Calculated properties

rhombohedral Mg4Pd5Sn6 in No. 160
functional: r2SCAN
shear modulus μ: 29.8 GPa
Young's modulus E: 80.2 GPa
transverse contraction ratio: 0.35
density: 7.02 g/cm3
bulk modulus (K): 86.9 GPa
universal elastic anisotropy (A_U): 0.02

amorphous Hf–Si–O (16.7 at.% Hf, 16.7 at.% Si and 66.7 at.% O), holes trapped by the film itself, mean across sites
functional: r2SCAN
remark: the same calculation in HSE06 failed its lab check; a learned potential made the glass
(2+/+) CTL above the VBM: -0.07 eV
(+/0) CTL above the VBM: 0.12 eV
(2+/0) CTL above the VBM: 0.03 eV

rhombohedral Ag2Nb4O11 in No. 161
functional: r2SCAN
density of states effective mass for electrons: 6.4 m_0
conduction band effective density of states N_c at 300 K: 4.1e+20 per cm³
CB1–CB2 separation: 0.00 eV
effective mass of holes: 6.3 m_0
valence-band density-of-states effective mass: 13 m_0
effective density of states in the valence band at 300 K: 1.2e+21 per cm³

Ti2NbMo2 in R-3m
functional: r2SCAN
mean Bader basin volume V_Bader of Ti: 11.2 Å3
mean Bader basin volume V_Bader of Nb: 17.5 Å3
mean Bader basin volume V_Bader of Mo: 21.1 Å3